Simulation summary

According to r2SCANh, monoclinic Li2FeO3 in C2/m, No. 12 has a magnetic moment of 0.00 μB/formula unit.
According to GAM, hexagonal W2Fe3Sb in P6_3/mmc, No. 194 (remark: another spin order may be lower) has a magnetic moment of 7.42 μB/formula unit.
At the r2SCAN level, BeB2C2 in Pm shows a magnetic moment of 0.00 μB/formula unit.
According to r2SCAN, Fe4CoAs3Se in Cm has a magnetic moment of 12.28 μB/formula unit.
According to LAK, monoclinic Cr3Te4 in C2/m, No. 12 has a magnetic moment of 10.00 μB/formula unit.
According to r2SCAN, cubic MnFe3Co4 in Im-3m, No. 229 has a magnetic moment of 18.9 μB/formula unit.
According to vdW-DF-cx, orthorhombic GeSb2O5 in Cmc2_1, No. 36 has a magnetic moment of 0.00 μB/formula unit.
According to r2SCAN, trigonal Mg3Ga12As14 in P3m1, No. 156 has a magnetic moment of 0.00 μB/formula unit.
At the r2SCAN+U level, La2CoSnO6 in P21/c shows a magnetic moment of 0.00 μB/formula unit.
According to r2SCAN, Y5Mg24 in I-43m (remark: the magnetic order is undecided) has a magnetic moment of 0.46 μB/formula unit.
At the r2SCAN+rVV10 level, hexagonal ScCd3 in P6_3/mmc, No. 194 shows a magnetic moment of 0.00 μB/formula unit.
According to HSE06, monoclinic La2CoCrO6 in P2_1/c, No. 14 has a magnetic moment of 3.0 μB/formula unit.
At the r2SCAN level, cubic EuS in Pm-3m, No. 221 shows a magnetic moment of 7.0 μB/formula unit.
According to r2SCAN+rVV10, trigonal Ta2BSe2 in P-3m1, No. 164 has a magnetic moment of 0.00 μB/formula unit.
At the r2SCAN level, VSiC2 in R-3m shows a magnetic moment of 0.65 μB/formula unit.
According to r2SCAN+rVV10, tetragonal RbNa2Th6Mg8P8N6H in I4/mmm, No. 139 has a magnetic moment of 0.00 μB/formula unit.
At the r2SCAN level, cubic ScFeGa3 in Pm-3m, No. 221 (remark: the magnetic order is undecided) shows a magnetic moment of 0.00 μB/formula unit.
At the r2SCAN+U+rVV10 level, MnSnGeCl6 in P-31c shows a magnetic moment of 0.00 μB/formula unit.
At the revTPSS level, InRhO3 in Pnma shows a magnetic moment of 0.00 μB/formula unit.
At the r2SCAN+rVV10 level, monoclinic Mn2Sc2S5 in P2_1, No. 4 shows a magnetic moment of 0.00 μB/formula unit.
According to r2SCAN+rVV10, tetragonal PaPoO in P4/nmm, No. 129 has a magnetic moment of 1.00 μB/formula unit.
According to r2SCAN, Ga2GeO5 in R-3m has a magnetic moment of 0.00 μB/formula unit.
At the HSEsol level, trigonal NaCuBe2As2 in P-3m1, No. 164 shows a magnetic moment of 0.00 μB/formula unit.
At the r2SCAN level, monoclinic LiAgF4 in C2/c, No. 15 shows a magnetic moment of 0.00 μB/formula unit.